Calculated properties

Zn4Pt3Ni (I4/mmm) by r²SCAN → bulk elastic modulus 189 GPa